Simulation summary

Calculations on Pb3V2O8 [P21/c] with r2SCAN yield a cell volume V of 403.3 Å³ and a number of atoms in the cell of 26.

With MACE-MPA-0 (machine-learned potential), we obtain for TaCo4Cu [F-43m, cubic] a cell volume V of 290.0 Å³, a number of atoms in the cell of 24 and a volume per atom of 12.09 Å³.

Calculations on In2AsPO6 [R3m, rhombohedral] with PBEsol yield a cell volume V (hexagonal axes, Z = 3) of 463.2 Å³.

With r2SCAN, we obtain for Y2Fe3Si6 [P-3m1, trigonal] a cell volume V of 168.3 Å³, a number of formula units Z of 1 and a volume per atom of 15.30 Å³.

Calculations on RbLiTeCl6 [P312] with PBEsol yield a cell volume V (Z = 1) of 274.9 Å³ and a volume per atom of 30.54 Å³.

Calculations on W3Ir [Pm-3n, cubic] with HSE06 yield a cell volume V of 123.3 Å³ and a number of atoms in the cell of 8.

With PBEsol+D4, we obtain for RbKMgH4 [I4mm, tetragonal] a cell volume V (14 atoms) of 220.8 Å³.

With r2SCAN, we obtain for ScFe [C2/m, monoclinic] a cell volume V of 2650 Å³, a number of atoms in the cell of 156 and a volume per atom of 16.99 Å³.

With r2SCAN, we obtain for Zr2GeSiO8 [Imm2] a cell volume V of 257.5 Å³ and a number of atoms in the cell of 24.

With r2SCAN, we obtain for TaNb2Ir [Ama2, orthorhombic] a cell volume V (16 atoms) of 272.6 Å³.

With MS1, we obtain for Sc6MoO12 [R-3] a cell volume V (hexagonal axes) of 659.0 Å³, a number of formula units Z of 3 and a volume per atom of 11.56 Å³.

With PBEsol, we obtain for HfSiC2 [P3m1] a cell volume V of 207.4 Å³ and a number of formula units Z of 4.

Calculations on LT-TiPtGe with PBEsol yield a cell volume V of 207.3 Å³ and a number of atoms in the cell of 12.

With HSE06, we obtain for SrCa3N2F2 [Pmmn, orthorhombic] a cell volume V of 269.6 Å³ and a number of formula units Z of 2.

With r2SCAN+rVV10, we obtain for CuAu-ordered CuGaS2 [P-4m2, tetragonal] a cell volume V (4 atoms) of 73.46 Å³ and a volume per atom of 18.37 Å³.

With LDA, we obtain for MnV2O4 [Fd-3m] a cell volume V of 545.4 Å³ and a number of formula units Z of 8.

Calculations on Ag2In [Cmcm, orthorhombic] with HSE06 yield a cell volume V of 231.1 Å³ and a number of formula units Z of 4.

Calculations on Ti2SiN [R-3m] with r2SCAN-L yield a cell volume V (hexagonal axes, Z = 3) of 150.8 Å³.

Calculations on Hf2Nb2Zn [I4/mmm, tetragonal] with optB86b-vdW yield a cell volume V of 186.3 Å³, a number of atoms in the cell of 10 and a volume per atom of 18.63 Å³.

Calculations on KAlO2 [P63/mmc, hexagonal] with r2SCAN yield a cell volume V of 89.10 Å³ and a number of atoms in the cell of 8.

With r2SCAN, we obtain for OsS2 [Pnnm, orthorhombic] a cell volume V (Z = 2) of 93.50 Å³.

Calculations on Fe9Co2Mn [P4/mmm, tetragonal] with r2SCAN yield a cell volume V of 141.5 Å³ and a number of formula units Z of 1.

With PBEsol, we obtain for YIrGe [Pnma, orthorhombic] a cell volume V of 219.0 Å³, a number of formula units Z of 4 and a volume per atom of 18.25 Å³.

With SevenNet-0 (machine-learned potential), we obtain for Co [Fm-3m] a cell volume V of 43.64 Å³, a number of atoms in the cell of 4 and a volume per atom of 10.91 Å³.

Calculations on VOF [Pnma, orthorhombic] with LDA yield a cell volume V of 111.9 Å³ and a number of atoms in the cell of 12.

Calculations on CsNa2VSe4 [I-42m, tetragonal] with PET-MAD-S 1.6+D3(BJ) (machine-learned potential) yield a cell volume V (Z = 2) of 492.5 Å³.

With rev-vdW-DF2, we obtain for ZnO [P42/mnm] a cell volume V (8 atoms) of 101.5 Å³ and a volume per atom of 12.69 Å³.

With WC, we obtain for BaHfAs2 [P63/mmc, hexagonal] a cell volume V (8 atoms) of 204.9 Å³.

With r2SCAN+rVV10, we obtain for MoS2 [P-6m2, hexagonal] a cell volume V of 167.7 Å³ and a number of formula units Z of 3.

With PBE, we obtain for Y2InN3 [Immm, orthorhombic] a cell volume V (12 atoms) of 170.6 Å³.

Calculations on Eu2Pd5Cu [P4/mmm, tetragonal] with r2SCAN yield a cell volume V (8 atoms) of 140.7 Å³.

Calculations on Sc6OsPd2 [P-62m] with PBE yield a cell volume V of 185.3 Å³, a number of atoms in the cell of 9 and a volume per atom of 20.59 Å³.